Simulation summary

Within GGA-PBEsol, Sr2PbO4-type cadmium orthostannate (remark: doubtful: it includes the strain energy of another functional's geometry) is found to have an energy of formation of -1.43 eV per atom.